First-principles data

Within r2SCAN-L, KLa2MnO5 [Immm, orthorhombic] (remark: another spin order may be lower) is found to have a total magnetic moment per formula unit of 4.00 Bohr magnetons.

RhAu [Fddd, orthorhombic] was studied in PBEsol+SOC (remark: another spin order may be lower), where its total magnetic moment per formula unit equals 0.74 Bohr magnetons.

Within DFT (r2SCAN), SnNbHTe [R3m, rhombohedral] is found to have a total magnetic moment per formula unit of 0.00 Bohr magnetons.

CaEuRh2In4 [Amm2, orthorhombic] was studied in DFT (r2SCAN), where its total magnetic moment per formula unit equals 0.00 Bohr magnetons.